First-principles data

## Zn3STe2 in P3m1
Stillinger-Weber (force field) results
lowest optical phonon at the zone centre (negative if imaginary): 55.42 cm⁻¹

## Ba$_3$GeSn$_2$O$_9$ in P$\bar{3}$m1
PBEsol results
lowest optical phonon at the zone centre (negative if imaginary): 105.0 cm⁻¹

## discandium carbide in P$\bar{3}$m1, (0001)-plane biaxial strain: +1%
r2SCAN results
lowest optical phonon at the zone centre (negative if imaginary): 201.0 cm⁻¹

## TlHg$_2$AgTe$_4$ in I$\bar{4}$2m
PBEsol results
lowest optical phonon at the zone centre (negative if imaginary): 23.82 cm⁻¹
mean lattice thermal conductivity at 300 K: 1.563 W/(m K)
lattice thermal conductivity across the c axis at 300 K: 1.590 W/(m K)
lattice thermal conductivity along the c axis at 300 K: 1.507 W/(m K)
mean lattice thermal conductivity at 300 K with a single isotope of each element: 1.567 W/(m K)

## Al1 As3 Ga1 In2 P1 in Cm, monoclinic, -1% biaxial strain in the (001) plane
MACE-MPA-0+D3(BJ) (machine-learned potential) results
lowest optical phonon at the zone centre (negative if imaginary): 51.71 cm⁻¹

## AlIn$_3$O in Pm$\bar{3}$m
MACE-MPA-0 (machine-learned potential) results
lowest optical phonon at the zone centre (negative if imaginary): 48.49 cm⁻¹

## L10 CuAu, -1.6% strain applied along the [001] axis
PET-OMat-S (machine-learned potential) results
lowest optical phonon at the zone centre (negative if imaginary): 151.7 cm⁻¹

## AlCu$_3$S$_4$ in I$\bar{4}$2m, +1.5% strain applied along the [001] axis
PBEsol results
lowest optical phonon at the zone centre (negative if imaginary): 94.17 cm⁻¹

## AuPtMg$_2$Ba in I4mm
PBEsol results
lowest optical phonon at the zone centre (negative if imaginary): 73.31 cm⁻¹
resistivity from phonons at 300 K (in the basal plane): 14.86 μΩ cm
resistivity from phonons at 300 K (along c): 9.771 μΩ cm
electron-phonon coupling constant λ: 0.249
electrons' mean free path at 300 K: 13.47 nm

## GaAuSe$_2$ in P4$_2$/m, (110)-plane biaxial strain: +1%
PBEsol results
lowest optical phonon at the zone centre (negative if imaginary): 41.48 cm⁻¹

## ordered In$_{0.5}$Ga$_{0.5}$I$_3$ in C2, fixed InGaAt$_6$ cell
r2SCAN+D3(BJ) results
lowest optical phonon at the zone centre (negative if imaginary): 40.70 cm⁻¹

## ZnCdMgO$_3$ in P6$_3$mc
PET-OMAD-S (machine-learned potential) results
lowest optical phonon at the zone centre (negative if imaginary): 36.86 cm⁻¹
mean lattice thermal conductivity at 300 K: 13.51 W/(m K)
lattice thermal conductivity across the c axis at 300 K: 15.73 W/(m K)
lattice thermal conductivity along the c axis at 300 K: 9.049 W/(m K)
mean lattice thermal conductivity at 300 K with a single isotope of each element: 14.17 W/(m K)